When CaNa5P4Ta [Cc, monoclinic] is calculated with DFT (r2SCAN), the n(Ta 5d) per atom summed over filled states is 3.9, the n(P 3p) per atom summed over filled states is 4.4 and the mean energy of the filled phosphorus 3p states measured from the valence band edge is -1.42 eV. We ran DFT (r2SCAN) on CdO8Pb2U [Pmmm, orthorhombic] and found that its modulus of rigidity is 46 GPa and its elastic modulus is 123 GPa. When Al2Au5Cd [Immm, orthorhombic] is calculated with DFT (r2SCAN), the N(E_F) with SOC is 0.31 per eV per atom. When AsAu2CuO4 [P1, triclinic] (temperature: 300) is calculated with PET-OMAD, anharmonic (SCPH), at 300 K, on a structure that the potential relaxed and DFT didn't, the equilibrium volume at 300 K (SCPH, MLIP) is 15.76 A^3/atom. When As4MgRh6 [P-6m2, hexagonal] is calculated with DFT (r2SCAN), the superconducting gap parameter Δ is 0.11 meV, the λ_L is 88 nm, the coherence length is 440 nm, the electronic specific heat coefficient γ including electron-phonon enhancement is 15 mJ/(K² mol of formula units), the density of states at the Fermi level for both spins is 0.40 per eV per atom and the plasma frequency is 2.7 eV. We ran DFT-PBEsol on Pd3Se2 [R32, rhombohedral] (at 5 GPa) and found that its DOS within ~0.2 eV of E_F is 0.335 states/eV per atom. We ran DFT (r2SCAN) on the BiGa4In(11-20) surface [P6/mmm, hexagonal] (7.1 Å film) (remark: doubtful: it includes the strain energy of another functional's geometry) and found that its surface energy is 0.33 J/m2. When CsHgPrSe3 [Cmcm, orthorhombic] is calculated with r²SCAN+rVV10, the average on-site IFC (Cs) is 26 N/m, the average on-site IFC (Pr) is 100 N/m, the average on-site IFC (Hg) is 78 N/m and the average on-site IFC (Se) is 86 N/m.